DFT results

Within r²SCAN+rVV10, C13H18O3 (space group P21) is found to have a m*_DOS (electrons) of 8.8 m_e, an effective density of states at the conduction band edge at 300 K of 6.5e+20 cm⁻³, a CB1–CB2 separation of 0.01 eV, an effective mass of a hole (m*h) of 12 m_e, a hole DOS mass mdh of 10 m_e and an effective DOS Nv (T = 300 K) of 8.3e+20 cm⁻³.

Within HSE, TiWCrC3 (space group P3m1) is found to have an elastic tensor component C13 of 177.9 GPa, an elastic tensor component C33 of 434.5 GPa, an elastic tensor component C44 of 146.3 GPa, a largest local spin magnetic moment μ_spin of 2.454 μ_B, a Hill-averaged Poisson ratio of 0.261 and a vL (polycrystal) of 7.502 km s⁻¹.

NaPb2MnF11 (space group C2/m) was studied in r²SCAN+U, where its Néel temperature equals 48 K, its magnetic transition temperature (MFA) equals 91 K, its Curie-Weiss temperature θCW equals -114 K, its width of the magnon spectrum equals 10 meV, its largest spin-wave velocity equals 7.1 km s⁻¹ and its lowest spin-wave speed c_min equals 1.3 km s⁻¹.

BaPbHf2O6 (space group Fm-3m) was studied in LDA (VWN), where its theoretical minimum vertical band gap equals 3.055 eV.

Al2AsBi (space group C222) was studied in GGA-PBEsol, where its atomic volume equals 27.0 Å³/atom.

Within r²SCAN with HSE06 band edges, F substituting for O in γ-Y2Si2O7 (Wyckoff 4e, x = 0.29, y = 0.55, z = 0.14) (remark: further charges may be stable) is found to have a (+1/−1) transition level above the valence band of 4.86 eV and a (+1/−1) transition level below the conduction band of 1.87 eV.

Within r²SCAN, KTlGeO4 (space group P2_1/m) is found to have a m*_DOS (electrons) of 0.44 m_e, an effective density of states at the conduction band edge at 300 K of 7.3e+18 cm⁻³, a CB1–CB2 separation of 1.98 eV, an effective mass of a hole (m*h) of 2.8 m_e, a hole DOS mass mdh of 5.3 m_e and an effective DOS Nv (T = 300 K) of 3.1e+20 cm⁻³.

double perovskite Ba2CaTeO6 was studied in r²SCAN, where its mass density equals 6.01 g/cc, its ΔE vs. competing phases equals -93 meV/atom and its energy of cohesion equals 5.18 eV per atom. In experiments on it, the density is 6.04 g/cm³ (perovskite-type, X-ray density).

Within r²SCAN, SrCuAs (space group P63/mmc) (at 300 K) is found to have a 100 × F_cubic/F_harmonic at classical thermal displacements of 20, a four-phonon percentage of the total scattering rate of heat-carrying phonons of 7 and a coherence contribution to lattice thermal conductivity in percent of 2.

Pt5Au (space group P4/mmm) (under 15 GPa) was studied in TPSS, where its atomic volume equals 14.9 Å³/atom.

Within r²SCAN + SOC, YMnIrGe2 (space group I-4m2) is found to have a magnetocrystalline anisotropy energy per unit volume of 1.94 MJ/m³.

Within r²SCAN+rVV10 shifted to the HSE06 gap, PbPtBr6 (space group C2/c) is found to have a principal refractive index at 589 nm (axis inclined 26° to c) of 2.64, a refractive index for 589 nm light polarised parallel to the b-axis of 2.76 and a refractive index at 589 nm in a direction 28° from the a axis of 2.78.

CaRhTeO6 (space group P-31c) was studied in r²SCAN, where its m*_DOS (electrons) equals 3.0 m_e, its effective density of states at the conduction band edge at 300 K equals 1.3e+20 cm⁻³, its splitting between the lowest CB and the next like-spin CB equals 0.00 eV, its exchange splitting between the conduction band minima of the two spin channels equals 2.26 eV, its effective mass of a hole (m*h) equals 3.9 m_e and its hole DOS mass mdh equals 4.5 m_e.

Mg2Cd3HgTe6 (space group P-4m2) was studied in AK13, where its theoretical maximum gap around the Fermi energy equals 1.681 eV and its theoretical energy gap between occupied and unoccupied states equals 1.681 eV.

Zn4S3Te (space group P-4m2) was studied in r²SCAN, where its softest optical mode frequency at q = 0 (negative if unstable) equals 57.02 cm⁻¹, its average lattice thermal conductivity at 300 K equals 12.96 W m-1 K-1, its basal-plane (⊥ c) lattice thermal conductivity at T = 300 K equals 14.67 W m-1 K-1, its lattice thermal conductivity κL along c at 300 K equals 9.526 W m-1 K-1 and its average κL at 300 K (isotopically pure) equals 13.60 W m-1 K-1.

MnPdPt4As (space group P4/mmm) was studied in r²SCAN, where its slope of ln(magnetic moment) vs. ln(volume) equals 0.24 and its bulk modulus equals 199 GPa.

MgSiO3 ilmenite was studied in optB86b-vdW, where its theoretical minimum vertical band gap equals 6.499 eV. As measured, MgSiO3 (enstatite, Pbca) has a band gap of 8.8 eV (300 K, normal-incidence specular reflectance).

SiTe2 (space group I-42d) was studied in r²SCAN and r²SCAN+rVV10, where its highest polar LO phonon frequency equals 387 cm⁻¹.

Within r²SCAN+rVV10, K4PaU3Se8 (space group R-3m) is found to have a Js of 0.27 T and a Fermi-level spin polarization of 100 %.

Within r²SCAN + SOC, electron carriers in La2BiN (space group P4/nmm) (remark: The undoped crystal's own electrons and holes change the coefficient by 10 μV/K or more up to 10²⁰ per cm³ at 300 K, up to 10²⁰ at 600 K and up to 10²⁰ at 900 K, and the second set's often at heavier doping and lower temperature too. Those values, of which some even have their sign reversed, hang on the overlap, and on giving electrons and holes the same relaxation time. r2SCAN can close a real gap) is found to have a S at carrier concentration 1e+18 cm⁻³ and T = 300 K of -14 uV/K, a S at carrier concentration 1e+19 cm⁻³ and T = 300 K of -15 uV/K, a S at carrier concentration 1e+20 cm⁻³ and T = 300 K of -26 uV/K and a S at carrier concentration 1e+21 cm⁻³ and T = 300 K of -24 uV/K.

Within r²SCAN+U+rVV10, FeRe2O8 (space group C2/m) is found to have a Js of 0.29 T.

Within HSE, Fe2CrO5 (space group Cmcm) is found to have a theoretical direct gap Eg^dir of 2.18 eV.

Within GGA-PBEsol, MgLaAuGe2 (space group I-4m2) is found to have an out-of-plane (c-axis) ρλ product of 8.360 10⁻¹⁶ Ω m², a Hill-averaged Poisson ratio of 0.341, a vL (polycrystal) of 3.884 km s⁻¹, a polycrystalline transverse sound velocity of 1.908 km s⁻¹ and an elastic Debye temperature θD of 232.6 K.

Ca4SmO(BO3)3 (space group Cm) was studied in r²SCAN, where its energy offset between the first and second valence bands equals 0.16 eV.

Nb2CS2 (space group R-3m) was studied in r²SCAN+rVV10, where its compression modulus equals 75 GPa.

The (Al_Ni + Ni_Al) defect complex in Dy3Ni6Al2 (space group Im-3m) (charge: 0) was studied in r²SCAN, where its antisite pair formation energy (nearby sites) equals 1.12 eV.

Within HSE06 + SOC, p-type transport in stannite-type Cu2HgSnTe4 is found to have a S at carrier concentration 1e+18 cm⁻³ and T = 300 K of 327 uV/K, a S at carrier concentration 1e+19 cm⁻³ and T = 300 K of 185 uV/K, a S at carrier concentration 1e+20 cm⁻³ and T = 300 K of 88 uV/K and a S at carrier concentration 1e+21 cm⁻³ and T = 300 K of 28 uV/K.

MgHgZn2TeSe3 (space group Cm) (Cm site ordering, fraction of unlike pairs = 67%) was studied in DFT-LDA, where its theoretical electronic band gap equals 0.63 eV.

Ba3Al3Ge2SbO14 (space group P321) was studied in SevenNet-l3i5+D3(BJ) (machine-learned potential), where its softest optical mode frequency at q = 0 (negative if unstable) equals 87.35 cm⁻¹.

Within RPA+ on HSE06's orbitals, O diffusion via vacancies in corundum Al2O3 (doubly positive) (remark: not checked against measurements) is found to have a migration barrier for the second-shortest hop (2.62 Å) of 1.97 eV.

The (001) surface of YCrO3 (space group Pnma) (2 O termination above O, from the bulk band edges) was studied in r²SCAN+U, where its CBM depth below vacuum equals 2.25 eV.

RhIr2Al8 (space group Immm) was studied in r²SCAN, where its L* equals 72, its CIELAB a* (+ red, − green) equals 5, its b* coordinate in CIELAB colour space equals 1 and its C* equals 5.